r²SCAN, harmonic, at constant volume gives Al₆B₁₉O₃₀N₅ (space group R3m) a harmonic heat capacity at 298 K by r2SCAN of 690 J/(mol K). PBEsol predicts that ZrTaC₂ (zirconium tantalum carbide) (space group R3̄m) has a lowest optical phonon at the zone centre (negative if imaginary) of 152.3 cm⁻¹, a mean linear thermal expansion coefficient at 300 K of 5.227 10⁻⁶/K, a thermal expansion coefficient across the c axis at 300 K of 5.205 10⁻⁶/K, a thermal expansion coefficient along the c axis at 300 K of 5.272 10⁻⁶/K, a mean Grüneisen parameter at 300 K of 1.723 and a heat capacity at constant pressure at 300 K of 75.16 J/(mol K). PBEsol, quasi-harmonic to first order, at constant pressure predicts that Mg2Ge3O6(OH)4 (space group P1) has a heat capacity at constant pressure at 300 K by PBEsol of 283 J/(mol K). PBEsol predicts that TiNbN₂ (titanium niobium nitride) (space group P6̄m2) has an entropy at 298.15 K of 58.36 J/(mol K). PET-OMAD-S (machine-learned potential) predicts that intermetallic WMo₃ (space group P4/mmm) has an entropy at 298.15 K of 120.28 J/(mol K). PBEsol predicts that wurtzite InSb (space group P63mc) has an entropy at 298.15 K of 89.48 J/(mol K). Measurements on InSb (zincblende, F-43m) find a standard entropy of 86.2 J/(mol K) (298 K). PBEsol gives B1 ScP a mean linear thermal expansion coefficient at 300 K of 9.223 10⁻⁶/K, a mean Grüneisen parameter at 300 K of 1.430, a heat capacity at constant pressure at 300 K of 44.68 J/(mol K) and an entropy at 298.15 K of 46.38 J/(mol K). r²SCAN, harmonic predicts that ScNb₂AlC₂ (scandium niobium aluminum carbide) (space group P6₃/mmc) has a ratio of the lowest phonon gap's upper edge to its lower (1 if there is no gap) by r2SCAN of 1.45, a zero-point energy by r2SCAN of 64.8 meV per atom and a vibrational entropy at 298 K by r2SCAN of 111.0 J/(mol K).